First-principles data

Cu2GeO3 (Imm2) by r2SCAN + SOC (remark: The undoped crystal's own electrons and holes change the coefficient by 10 μV/K or more up to 10²⁰ per cm³ at 300 K, up to 10²¹ at 600 K and up to 10²¹ at 900 K, and the second set's often at heavier doping and lower temperature too. Those values, of which some even have their sign reversed, hang on the gap, and on giving electrons and holes the same relaxation time. r2SCAN can close a real gap. HSE06 gives these bands a gap of 1.30 eV) -> intrinsic c-axis conductivity per unit relaxation time (σc/τ) at T = 300 K 0.86 ×10¹⁸ per Ω m s, intrinsic c-axis conductivity per unit relaxation time (σc/τ) at T = 600 K 2.6 ×10¹⁸ per Ω m s, intrinsic c-axis conductivity per unit relaxation time (σc/τ) at T = 900 K 5.4 ×10¹⁸ per Ω m s
Fe8 Ta1 Zr3 (R3m, No. 160) by r²SCAN -> mean atoms-in-molecules (AIM) charge on Zr 1.37 e, mean atoms-in-molecules (AIM) charge on Ta 0.62 e, mean atoms-in-molecules (AIM) charge on Fe -0.59 e
Pd5In (C2/m) by PET-OMat-S (machine-learned potential) -> E_form -0.32 eV atom⁻¹
Au1 Hf3 Mo2 (P4/mmm, No. 123) by r²SCAN -> DOS at EF with SOC 0.86 per eV per atom
Sr2NbMoO6 (P21/c) by r2SCAN+U shifted to the HSE06 gap -> refractive index extrapolated to infinite wavelength 2.39, optical permittivity ε_opt 5.73, 589 nm refractive index 2.81, long-wavelength refractive-index anisotropy 0.037, birefringence (λ = 589 nm) 0.098, lowest photon energy with direct absorption coefficient α_dir ≥ 1 μm⁻¹ 2.40 eV
CmPoCl (Pnma) by r2SCAN+rVV10 -> energy above hull (E_hull) 16 meV/atom, cohesive energy 4.48 eV atom⁻¹, density ρ 9.88 g/cm3, net magnetisation 0.00 μB per formula unit, formation energy with SOC -1.758 eV atom⁻¹
Cd1 Cl5 Li1 Na2 (Cmc2_1, No. 36) by r²SCAN -> conduction-band effective mass 0.46 m₀
Mn1 Nb2 Ta1 (Immm, No. 71), in the HfNb2Mn lattice by MACE-MPA-0 (machine-learned potential) -> lowest ω_opt(Γ) (< 0 if imaginary) 112.8 cm⁻¹
Au2 N1 S1 Sr6 (P2_1/c, No. 14) by r2SCAN+rVV10 -> electric field gradient Vzz at N -0.63 ×10²¹ V/m², asymmetry parameter η of the N EFG tensor 0.90, absolute value of eQV_zz/h at the nitrogen nucleus 0.310 MHz, highest ν_NQR(N) 0.302 MHz, electric field gradient Vzz at S -0.70 ×10²¹ V/m², asymmetry parameter η of the S EFG tensor 0.34
Cu1 Mn1 Ni1 O4 (Imma, No. 74) by Meep, on r2SCAN+U with the gap of HSE06 -> wire-grid polarisation extinction ratio for 193 nm light 30.1 dB, wire grid polarizer transmission (193 nm) 28 %
Cu2MgSnTe4 (I-4), holes by r2SCAN + SOC (remark: The undoped crystal's own electrons and holes change the coefficient by 10 μV/K or more up to 10¹⁹ per cm³ at 300 K, up to 10²⁰ at 600 K and up to 10²⁰ at 900 K, and the second set's often at heavier doping and lower temperature too. Those values, of which some even have their sign reversed, hang on the gap, and on giving electrons and holes the same relaxation time. r2SCAN usually makes a gap too narrow. HSE06 gives these bands a gap of 0.54 eV) -> absolute Seebeck coefficient S(T = 300 K) at doping level N = 1e+18 cm⁻³ -22 μV/K, absolute Seebeck coefficient S(T = 300 K) at doping level N = 1e+19 cm⁻³ 212 μV/K, absolute Seebeck coefficient S(T = 300 K) at doping level N = 1e+20 cm⁻³ 102 μV/K, absolute Seebeck coefficient S(T = 300 K) at doping level N = 1e+21 cm⁻³ 37 μV/K
Ba24 O31 Ru1 S1 Zr3 (P4mm, No. 99) by r²SCAN -> energy above the convex hull of competing phases 78 meV/atom
PbNiO3 (R3c) by r²SCAN -> incompressibility 149 GPa
Si2 U3 (P4/mbm, No. 127) by r²SCAN -> electric field gradient Vzz at Si 1.31 ×10²¹ V/m², asymmetry parameter η of the Si EFG tensor 0.24
Fe4 V3 (R-3, No. 148) by r2SCAN + SOC -> V orbital moment for magnetization along the c axis -0.025 Bohr magnetons, orbital moment μL of V for spins parallel to the a axis -0.025 Bohr magnetons
B2 C1 Pt2 Y1 (I4/mmm, No. 139) by r²SCAN -> highest phonon energy ħω_max 170 meV
Al1 Mo2 W1 (Ama2, No. 40), (010) face, 2 Al termination above WMo by r²SCAN -> work function φ 4.28 eV
Br2 Cl4 K2 S1 (I4/m, No. 87) by r2SCAN+rVV10 -> cell volume per atom 26.4 Å^3/atom
In2 Te5 (C2/m, No. 12), n-type conduction by HSE06 + SOC -> (PF/τ)_max (600 K, abs(S) ≥ 100 μV/K) 18 ×10¹⁰ W/(m K² s)
Li2 Mg1 Sb1 Sc1 Sn1 (R3m, No. 160) by HSE06 -> calculated band gap Eg 0.00 eV
Ba2 Cr1 Mo1 O6 (I4/mmm, No. 139) by r2SCAN+U -> conduction-band effective mass 3.10 m₀
Cr1 O6 Ti2 (P-42_1m, No. 113) by r2SCAN+U (remark: the magnetic order is undecided) -> magnetic moment 0.22 μB/atom
In0.108Ga0.892P (F-43m, No. 216), configurationally random alloy by r2SCAN+rVV10 -> E_form -0.49 eV atom⁻¹
Ba2 O6 Ru1 Tl1 (Fm-3m, No. 225), in the Ba2RuAlO6 lattice by PBEsol -> lowest ω_opt(Γ) (< 0 if imaginary) -147.6 cm⁻¹
Au2SnF8 (P-1) by r2SCAN+rVV10 -> energy above hull (E_hull) 23 meV/atom, cohesive energy 3.41 eV atom⁻¹, density ρ 7.05 g/cm3, formation energy with SOC -1.766 eV atom⁻¹
Cd3 Se2 Te1 (I-4m2, No. 119) by HSE06 -> cell volume per atom 31.0 Å^3/atom
YScZnAg (P4mm) by PET-MAD-S 1.6 (machine-learned potential) -> E_form -0.35 eV atom⁻¹
Ba1 Cl6 In2 Pb1 (R3, No. 146), in the SrIn2PbCl6 lattice by PBEsol (remark: without LO-TO splitting) -> maximum zone-center phonon frequency (no LO-TO splitting) 232 cm⁻¹
Bi1 Nb1 O6 Ti1 (P1, No. 1) by r²SCAN (remark: signs depend on the cell's orientation) -> EO coefficient r13 -3.86 pm/V, EO coefficient r42 -3.57 pm/V, EO coefficient r22 3.13 pm/V, EO coefficient r23 -2.73 pm/V, EO coefficient r32 2.38 pm/V, EO coefficient r63 2.25 pm/V
MnCu8Zn2 (P-1) by r²SCAN -> DOS(EF) 0.27 per eV per atom
Ag1 F6 Pd1 Rb2 (I4/mmm, No. 139), barium substituting for rubidium (Ba_{Rb}), site fraction 1/6 by PBEsol -> substitution energy E_sub -2.87 eV
As1 Na3 Sb2 Sr3 (P-62m, No. 189), at p = 4.5 GPa by PBEsol (remark: doubtful) -> mean electronic dielectric constant ε∞ 9.347, static refractive index n(0) averaged over directions 3.057